First-principles data

Crystal  Space group  Theory  Remark  Net moment [μB/formula unit]
Cs8Zr3Ti12TaAsO35  P1  r2SCAN meta-GGA  -  0.00
copper iron gold oxide CuFe4Au3O12  Im-3  r2SCAN meta-GGA  -  0.61
CrSnSe2  P1  r2SCAN meta-GGA  -  0.00
CrTeI  Imma  r2SCAN+rVV10  -  3.0
magnesium manganese selenide MgMnSe2  P-4m2  DFT-LDA  -  0.00
titanium germanide Ti7Ge  P-6m2  r2SCAN meta-GGA  -  0.15
indium telluride In4Te5  P-3m1  r2SCAN+rVV10  -  0.00
Co5Ag3  Pmm2  AM05  another spin order may be lower  8.60
intermetallic Hf2Ni2Sn  P4/mbm  r2SCAN meta-GGA  -  0.00
Fr2MnCdBrCl5  Cm  r2SCAN+rVV10  another spin order may be lower  5.0
Mg2Ga2Se4S  P-3m1  vdW-DF3-opt2  -  0.00
yttrium iron carbide YFeC2  P4/nmm  HSE06 hybrid DFT  another spin order may be lower  1.58
PtAgCuCo  Pmmm  DFT (PBE)  another spin order may be lower  2.16
cesium titanium nitride Cs2TiN2  Ibam  r2SCAN+rVV10  -  0.00
intermetallic Er2Ir3Ga  R-3m  HSE06 hybrid DFT  another spin order may be lower  6.13
intermetallic CrNi3Cu  C2/c  r2SCAN meta-GGA  -  0.00